orthorhombic SnSO4 (Pnma) (scheme: MBD-FI, parts: layers) was studied in HSE06+MBD-FI (on r²SCAN+rVV10's structures), where its HSE06+MBD-FI exfoliation energy equals 35.9 meV Å⁻².